DFT results

With r2SCAN+rVV10, we obtain for LiSc2I6 (space group P-1) a layer ionisation energy of 4.34 eV, a layer electron affinity of 3.77 eV, a layer thickness between outermost nuclei of 3.81 Å, a layer spacing in the crystal of 6.97 Å and a shortest contact between layers of 4.17 Å.
With r2SCAN+rVV10, we obtain for BiAlS₃ (space group Ama2, orthorhombic) a layer ionisation energy of 6.50 eV, a layer electron affinity of 3.96 eV, a layer thickness between outermost nuclei of 7.67 Å, a layer spacing in the crystal of 10.66 Å and a shortest contact between layers of 3.60 Å.